Calculated properties

KPbF3 (space group R3c) by a fit to the RPA's screening (on r2SCAN's bands) → screening parameter 1.25 Å⁻¹
arsenious sulfide (space group #14), sheet, 1 monolayer by PBE+D3(BJ) → cleavage energy E_cl 0.37 J/m2